Computed values

According to r²SCAN+rVV10, Pa-3 MgTe2(110) on I-42d CuInS2(110) has an interfacial work of separation of 0.526 J/m², a minimum interfacial distance of 2.58 Å and an interface dipole potential step ΔV of -0.265 eV. According to r²SCAN, SrTi2F11 (P-1) has a density-of-states mass of conduction electrons of 23 mₑ, a conduction band effective density of states Nc at 300 K of 2.7e+21 cm^-3, a gap to the next-higher conduction band in the same spin channel of 0.00 eV, a m*_DOS,h of 20 mₑ, an effective density of states in the valence band at 300 K of 2.3e+21 cm^-3 and an energy separation to the next valence band of the same spin of 0.00 eV. According to r²SCAN+U, Fe3O12P3Sr (Imma) has a distance to the convex hull of 0.0 meV/atom and a D_calc of 3.88 g cm⁻³. According to r²SCAN, hanawaltite (Cl2Hg7O3) has a mean Bader charge on mercury atoms of 0.61 e, a mean Bader charge on oxygen atoms of -0.99 e and a mean Bader charge on chlorine atoms of -0.63 e.